We ran DFT (r2SCAN) on AgInO(SeO4) in C2/c and found that its unit-cell volume (32 atoms) is 450.2 Å³.
We ran DFT (r2SCAN) on WIrAg2O6 in P21/m, #11 and found that its unit cell volume is 310.0 Å³ and its number of formula units Z is 2.
When ZnPtCu3 in C2/c, #15 is calculated with DFT (PBEsol), the unit cell volume (20 atoms) is 250.6 Å³.
We ran HSEsol on CoNiAgO4 in Pmn21, #31 and found that its unit cell volume (14 atoms) is 159.6 Å³.
We ran hybrid DFT (HSE06) on alpha-ferric oxide in R-3c, #167 and found that its cell volume V (hexagonal axes, 30 atoms) is 300.9 Å³.
When Al2Ga2Ba2Se5S3 in P1, #1 is calculated with PET-OMAD-S+D3(BJ) (machine-learned potential), the unit cell volume (14 atoms) is 357.5 Å³.
When Al4Ga3InN8 in P3m1, #156 is calculated with DFT (r2SCAN), the cell volume is 182.4 Å³ and the number of formula units Z is 1.
When ordered K0.5Na0.5Br in R-3m, #166 is calculated with r2SCAN+rVV10, the unit cell volume (hexagonal axes) is 360.7 Å³, the number of atoms in the cell is 12 and the volume per atom is 30.06 Å³.